DFT results

At the r2SCAN+DMFT at 600 K with a fixed double counting level, CoFe3Ge4 (R3, no. 146) (double counting: fixed, bands: r2scan, kelvin: 600) shows a resistivity's change with a tenth of the assumed scattering rate of 8 % and a paramagnet's electronic thermal conductivity at 600 K by DMFT of 4.5 W/(m K). According to r2SCAN+DMFT at 600 K with a fixed double counting, Fe2Si (diiron silicide) (P-3m1, no. 164) has a resistivity's change with a tenth of the assumed scattering rate of 11 %, a paramagnet's power factor at 600 K by DMFT of 3.0 μW/(cm K²) and a paramagnet's electronic thermal conductivity at 600 K by DMFT of 6.8 W/(m K).